When HgBeSe2 (I-42d) (temperature: 300, carriers: holes, doping: 19) is calculated with DFT-r2SCAN, the AMSET hole mobility along the second-best axis at 300 K is 18 cm²/(V s), the polar optical phonon (POP) fraction of intrinsic hole scattering at 300 K is 99 %, the polar optical phonon scattering rate of holes in the pure crystal at 300 K is 132.5 per ps, the hole mobility at p = 10¹⁹ cm⁻³ and 300 K (AMSET) is 38 cm²/(V s), the σ (p = 10¹⁹ cm⁻³, 300 K, AMSET) is 61 S/cm and the doping-optimised p-type AMSET power factor along the most favourable axis at 300 K is 16.2 μW/(cm K²).